With r²SCAN, we obtain for Ca2GaSn2 in C2/m, monoclinic (remark: metallic, and in good metals electrons carry most of the heat) a bulk-to-shear modulus ratio of 2.68, a longitudinal acoustic velocity of 3.72 km s⁻¹, a S-wave velocity VS of 1.86 km s⁻¹, a vm of 2.08 km s⁻¹, a TD of 207 K and an amorphous limit of the lattice thermal conductivity of 0.46 W/m·K. Calculations on CaNiF4 in C2/c, monoclinic with r2SCAN+U yield a bulk-to-shear modulus ratio of 2.19, a longitudinal acoustic velocity of 6.16 km s⁻¹, a S-wave velocity VS of 3.29 km s⁻¹, a vm of 3.67 km s⁻¹, a TD of 475 K and an amorphous limit of the lattice thermal conductivity of 1.3 W/m·K. Calculations on Hf5ZrC6 in C2/m with r²SCAN (remark: metallic, and in good metals electrons carry most of the heat) yield a bulk-to-shear modulus ratio of 1.27, a longitudinal acoustic velocity of 6.54 km s⁻¹, a S-wave velocity VS of 4.05 km s⁻¹, a vm of 4.47 km s⁻¹, a TD of 572 K and an amorphous limit of the lattice thermal conductivity of 1.5 W/m·K. Calculations on BaCr(AsO4)2 in C2/m, monoclinic with r2SCAN+U yield a bulk-to-shear modulus ratio of 1.52, a longitudinal acoustic velocity of 5.16 km s⁻¹, a S-wave velocity VS of 3.06 km s⁻¹, a vm of 3.38 km s⁻¹, a TD of 417 K and an amorphous limit of the lattice thermal conductivity of 1.1 W/m·K. Calculations on Zr6SnN in R-3 with r²SCAN (remark: metallic, and in good metals electrons carry most of the heat) yield a bulk-to-shear modulus ratio of 2.08, a longitudinal acoustic velocity of 5.31 km s⁻¹, a S-wave velocity VS of 2.87 km s⁻¹, a vm of 3.21 km s⁻¹, a TD of 348 K and an amorphous limit of the lattice thermal conductivity of 0.82 W/m·K. With r²SCAN, we obtain for Ca3Cu3(PO4)4 in P21/c a bulk-to-shear modulus ratio of 1.74, a longitudinal acoustic velocity of 6.09 km s⁻¹, a S-wave velocity VS of 3.48 km s⁻¹, a vm of 3.86 km s⁻¹, a TD of 499 K and an amorphous limit of the lattice thermal conductivity of 1.4 W/m·K. Calculations on (NH4)2CrF5·6H2O in P-3c1, trigonal with r2SCAN+U+rVV10 yield a bulk-to-shear modulus ratio of 2.72, a longitudinal acoustic velocity of 4.92 km s⁻¹, a S-wave velocity VS of 2.44 km s⁻¹, a vm of 2.74 km s⁻¹, a TD of 410 K and an amorphous limit of the lattice thermal conductivity of 1.4 W/m·K. Calculations on YScAu2Si2 in P3m1 with r²SCAN (remark: metallic, and in good metals electrons carry most of the heat) yield a bulk-to-shear modulus ratio of 1.99, a longitudinal acoustic velocity of 4.72 km s⁻¹, a S-wave velocity VS of 2.59 km s⁻¹, a vm of 2.88 km s⁻¹, a TD of 322 K and an amorphous limit of the lattice thermal conductivity of 0.77 W/m·K.